Computed values

BEEF-vdW, with its ensemble's spread run on alpha-TiPt finished: formation energy = -0.88 eV/atom
DFT-r2SCAN run on Sr2CoN2 [I4/mmm] finished: formation energy = -0.69 eV/atom
r²SCAN+rVV10 run on Tl3GdBr6 [P21/c] finished: formation energy = -1.42 eV/atom
DFT-r2SCAN run on Hf4CoGa [P4/mcc] finished: formation energy = -0.32 eV/atom